First-principles data

Mg4Se3S in Pmn2_1, No. 31, N-for-S substitution by r²SCAN+rVV10 with HSE06 band edges → transition level above valence band (0/-1) 0.80 eV, transition level below conduction band (0/-1) 3.06 eV
Ba2ZnGe in P21/m by DFT-r2SCAN → permittivity at 633 nm (ε1) 3.6, permittivity at 633 nm (ε2) 13
Ag2HgSnSe4 in Pmn21 by r²SCAN with spin–orbit coupling (remark: The undoped crystal's own electrons and holes change the coefficient by 10 μV/K or more up to 10¹⁹ per cm³ at 300 K, up to 10²⁰ at 600 K and up to 10²⁰ at 900 K, and the second set's often at heavier doping and lower temperature too. Those values, of which some even have their sign reversed, hang on the gap, and on giving electrons and holes the same relaxation time. r2SCAN usually makes a gap too narrow. HSE06 gives these bands a gap of 0.41 eV) → undoped conductivity over relaxation time (c, 300 K) 0.50 ×10¹⁸ per Ω m s, undoped conductivity over relaxation time (c, 600 K) 1.5 ×10¹⁸ per Ω m s, undoped conductivity over relaxation time (c, 900 K) 2.7 ×10¹⁸ per Ω m s
Ni12Ca2Si7 in P-6, No. 174 by DFT-r2SCAN → plasma frequency 2.52 eV, rms Fermi velocity 2.31 ×10⁵ m/s, resistivity times mean free path 19.7 ×10⁻¹⁶ Ω m², lowest plasma frequency 2.01 eV, highest plasma frequency 3.31 eV, resistivity times mean free path along best axis 12.4 ×10⁻¹⁶ Ω m²
Ca2Cu6Ge5 in I4/mmm by DFT-r2SCAN → bulk modulus 93 GPa
HgCu4Ce in F-43m, No. 216 by DFT-r2SCAN → energy above hull 14 meV/atom, cohesive energy 3.51 eV/atom, density 10.5 g/cm³, formation energy with spin-orbit coupling -0.200 eV/atom
Ga5As3S3 in Pmm2, No. 25 by DFT-r2SCAN → electron Frohlich coupling 0.298, electron polaron binding 9.8 meV, electron polaron mass 0.16 m_e, hole Frohlich coupling 0.483, hole polaron binding 17 meV, hole polaron mass 0.35 m_e
Zr5Ir6In in Immm by DFT-r2SCAN → electrons per atom (filled shells, Zr 4d) 2.9, band centre from the Fermi level (filled shells, Zr 4d) -3.21 eV, electrons per atom (filled shells, Ir 5d) 8.0, band centre from the Fermi level (filled shells, Ir 5d) -3.23 eV, electrons per atom (filled shells, In 5s) 1.2, band centre from the Fermi level (filled shells, In 5s) -6.97 eV
Sc2Pd3Ga in P-3m1, (10-10) surface by DFT-r2SCAN → surface energy 1.44 J/m2
Au4Pd2Mn3 in P-1, No. 2 by DFT-r2SCAN → magnetic moment 0.00 μB/atom
MnZn15 in P-6m2 by DFT-r2SCAN → shear modulus 39 GPa
V2Ca2O7 in C2/m, No. 12, O self-interstitial by r²SCAN with HSE06 band edges → transition level above valence band (+2/+1) 1.59 eV, transition level below conduction band (+2/+1) 3.19 eV, transition level above valence band (+1/0) 1.64 eV, transition level below conduction band (+1/0) 3.14 eV, transition level above valence band (-1/-2) 2.98 eV, transition level below conduction band (-1/-2) 1.80 eV